Compound & Space group & Method & Result \\
\hline
A15 AlMo3 & - & BLYP & unit-cell volume 127.4 Å³; number of atoms in the cell 8 \\
Au2PtBa3Sb3 & R32, no. 155 & PBEsol & unit-cell volume (hexagonal axes) 805.4 Å³; number of atoms in the cell 27 \\
SnSe2 & Fd-3m & r2SCAN & unit-cell volume 1308 Å³; number of formula units Z 16 \\
Ga3IrMg2 & P6_3/mmc, no. 194 & r2SCAN & unit-cell volume 196.0 Å³; number of formula units Z 2 \\